Simulation summary

Task: estimate the SevenNet-l3i5 (machine-learned potential) result for the sodium lithium gold fluoride NaLiAu2F8 in C2/m, monoclinic.
Answer: conventional cell volume 362.9 Å³, number of atoms in the cell 24 and volume per atom 15.12 Å³

Task: estimate the r2SCAN result for the lanthanum aluminum indium oxide La2AlInO6 in P21/c, monoclinic.
Answer: unit-cell volume 250.1 Å³ and number of formula units Z 2

Q: What does PBEsol give for the cobalt copper oxide CoCu2O3 in Cmmm, orthorhombic (remark: not the ground state)?
A: The volume of the unit cell is 117.0 Å³, the number of atoms in the cell is 12 and the volume per atom is 9.749 Å³.

Task: estimate the PBE result for the neodymium zinc germanide Nd2Zn6Ge3 in P-62m, hexagonal.
Answer: unit cell volume 209.3 Å³ and number of atoms in the cell 11